First-principles data

crystal  symmetry  system  experimental value  theory  remark  E_f [eV atom⁻¹]
LiZnSeH  R-3m  -  -  PET-OMAD-S (machine-learned potential)  -  -0.6
CsLuCdTe3  Cmcm, #63  -  -  r2SCAN meta-GGA  -  -1.2
Nb4FeCu  P4/mbm, #127  periodic 2/2 multilayer  -  MS-PBEl  doubtful: it includes the strain energy of another functional's geometry  0.0
Zr4MoN4  I4/m  -  -  r2SCAN meta-GGA  -  -1.6
Pb2Cd4Se3Te3  Cm, #8  -  -  HSE06 hybrid DFT  -  -0.5
Ba2SrWO6  C2/m, #12  -  -  vdW-DF  -  -3.2
SnSbTe2  P4/mmm, #123  -  -  r²SCAN+rVV10  -  -0.1
LuOsPO  P4/nmm  -  -  r2SCAN meta-GGA  -  -2.0
spinel ZnCr2S4  Fd-3m  -  -  HSE06 hybrid DFT  -  -1.1
Ba3Ga3Si2SbO14  P321, #150  -  -  DFT (PBEsol)  -  -2.6
CdSc2Ni  P4/mmm, #123  -  -  MACE-MPA-0 (machine-learned potential)  -  -0.4
SrB6  Pm-3m  -  formation enthalpy = -50.4 kcal/mol (298 K)  r2SCAN meta-GGA  -  -0.5
In6Sn5  I4/mmm, #139  -  -  DFT (PBEsol)  -  0.0
Cr22ReO68(PO4)  Pm  -  -  r²SCAN+rVV10  -  -1.7
YMn2Ge2  I4/mmm, #139  -  -  r2SCAN meta-GGA  -  -0.6
HfZr2NbN4  Pmmm, #47  -  -  DFT-LDA  doubtful: it includes the strain energy of another functional's geometry  -2.0